Simulation summary

B2 PtAl (Pm-3m, no. 221)
functional: PET-OMat-S (machine-learned potential)
remark: without LO-TO splitting
maximum zone-center phonon frequency (no LO-TO splitting): 209 cm⁻¹

tetragonal YGe2 (I41/amd, no. 141), -2% biaxial strain in the (001) plane
functional: SCAN+rVV10
DOS near EF (about ±0.2 eV): 0.349 states/eV per atom

orthorhombic Ti5NbRh6 (Immm, no. 71)
functional: DFT (r2SCAN)
formation energy: -0.79 eV atom⁻¹

AgAlGeO4 (I-4)
functional: MACE-MPA-0 (machine-learned potential)
atomic volume: 15.1 A^3/atom

Ag2BeGeSe4 (I-4), electrons
functional: HSE06 + spin-orbit coupling
thermopower at 600 K for a doping level of 1e+18 cm⁻³: -361 μV/K
thermopower at 600 K for a doping level of 1e+19 cm⁻³: -183 μV/K
thermopower at 600 K for a doping level of 1e+20 cm⁻³: -105 μV/K

monoclinic Mg4SnSe6 (Cc, no. 9)
functional: hybrid DFT (HSE06)
calculated Eg (direct): 2.68 eV
calculated Eg (with SOC): 2.58 eV
calculated direct gap Eg,dir with spin-orbit coupling included: 2.58 eV

monoclinic Na2PdP2O7 (C2/c, no. 15), holes
functional: HSE06 + spin-orbit coupling
remark: The holes are so heavy that they may hop rather than move in bands, which the calculation assumes
peak thermoelectric power factor per relaxation time at 300 K: 12 ×10¹⁰ W/(m K² s)
peak thermoelectric power factor per relaxation time at 600 K: 15 ×10¹⁰ W/(m K² s)
peak thermoelectric power factor per relaxation time at 900 K: 14 ×10¹⁰ W/(m K² s)

HfO2 (110) [Fm-3m] with a NbFeSb (110) [F-43m] overlayer, lattice match 2
functional: r²SCAN+rVV10
interfacial work of separation: 1.93 J/m^2
shortest distance across the interface: 1.90 angstrom
interfacial dipole energy: 1.25 eV

a-Ge0.7Si0.3O2/GaN heterojunction
functional: r²SCAN with hybrid band edges
remark: a learned potential made the glass
valence-edge offset (barrier for holes): 2.668 eV

orthorhombic HgBeSe2 (Pna21, no. 33), substitutional N impurity at the Se site (N_{Se}), site 4a at 0.05 0.6 0.67, in the growth that favours it most
functional: r²SCAN with HSE06 band edges
defect formation energy ΔHD,q (q = +1, EF = EV): 2.90 eV
defect formation energy ΔHD,q (q = -1, EF = EV): 3.38 eV

rhombohedral CaEu2TeO6 (R-3, no. 148)
functional: DFT (r2SCAN)
me* (∥ ab): 0.61 m_0
me*[001]: 0.53 m_0

KNb0.5Sb0.5O3/PbZr0.5Sn0.5O3 interface, pseudomorphic on KNb0.5Sb0.5O3(001)
functional: a dielectric-dependent hybrid + spin-orbit coupling
remark: this method failed a lab check: barrier for electrons
Ec(PbZr0.5Sn0.5O3) - Ec(KNb0.5Sb0.5O3): -0.470 eV

orthorhombic TiCuAu2 (Pmmn, no. 59)
functional: DFT (r2SCAN)
Bader volume averaged over Ti sites: 9.7 Å^3
Bader volume averaged over Cu sites: 12.2 Å^3
Bader volume averaged over Au sites: 20.1 Å^3

orthorhombic InNbF5 (Imma, no. 74)
functional: r²SCAN shifted to the HSE06 gap
refractive index in the long-wavelength limit: 1.63
high-frequency dielectric constant: 2.67
n(589 nm): 1.67
optical birefringence (λ → ∞): 0.040
Δn at 589 nm: 0.048
direct-transition absorption onset at α = 1 × 10⁴ cm⁻¹: 3.70 eV

La3Pt2Zn2Ge4 (Immm)
functional: DFT (r2SCAN)
bare intraband plasma frequency ħω_p: 2.96 eV
minimum Drude plasma frequency over polarization directions: 2.33 eV
energy of the lowest plasmon mode: 13.31 eV
solar absorptance of an opaque sample: 50 %
VLT (10 nm film): 24 %
spectral width of the indefinite-permittivity range: 0.00 eV

tetragonal Y5Ga3 (P4/ncc, no. 130), (001) surface plane, top layer Ga, then 4 Y
functional: DFT (r2SCAN)
electron work function: 3.84 eV

monoclinic C7H9NO (P21/c, no. 14)
functional: r²SCAN+rVV10
energy above hull (E_hull): 129 meV per atom
E_coh per atom: 4.80 eV atom⁻¹
crystal density: 1.27 g cm⁻³

monoclinic C3H10NO5P (P21/c, no. 14)
functional: DFT (r2SCAN)
r2SCAN band gap without spin-orbit coupling: 5.49 eV

trigonal Rb3Ag2HgCl9 (P-3m1, no. 164)
functional: r²SCAN+rVV10
N(EF): 0.21 per eV per atom

orthorhombic Zr2Co2Sn (Cmmm, no. 65), (100) surface plane, 5.8 Å film
functional: DFT (LDA)
DOS near EF (about ±0.2 eV): 0.907 states/eV per atom

trigonal CaZn4Se5 (P3m1, no. 156)
functional: hybrid DFT (HSE06)
atomic volume: 24.2 A^3/atom

triclinic Gd3CuO6 (P-1, no. 2), (1-10) surface plane, top layer O, then O and O
functional: DFT (r2SCAN)
vertical relaxation of surface oxygen (negative towards the centre of the slab): -0.10 angstrom

tetragonal TlLaMgTeO6 (P4/nmm, no. 129), (001) surface plane
functional: r²SCAN+rVV10
remark: may be polar
surface formation energy: 0.99 J/m^2

Na4AlV3O8 (C2/m)
functional: r²SCAN+U
effective density of states for holes at T = 300 K: 1.9e+20 per cm³
VB1–VB2 splitting in the spin channel of the VBM: 0.18 eV
E_VBM − E_VBM(opposite spin): 0.05 eV